DFT results

r²SCAN run on Mg8IrAg2 (space group C2/m, #12) finished: optical dielectric constant (real part, 633 nm) = -8.5, imaginary dielectric function ε2(633 nm) = 16
r²SCAN run on TiW7 (space group Im-3m, #229) finished: optical dielectric constant (real part, 633 nm) = -3.3, imaginary dielectric function ε2(633 nm) = 26
r²SCAN run on HoNi2Ge2 (space group I4/mmm, #139) finished: imaginary dielectric function ε2(633 nm) = 9.7
r²SCAN run on La6PtZn5 (space group Cmmm) finished: optical dielectric constant (real part, 633 nm) = -4.3, imaginary dielectric function ε2(633 nm) = 21